{"formula": "Ga2BaO3S", "sg": "Imm2, #44", "xc": "HSE", "computed band gap [eV]": 4.4}
{"formula": "LaScNiS3", "sg": "P21/m", "case": "(010) surface, 7.5 Å film", "xc": "r²SCAN", "computed band gap [eV]": 0.4}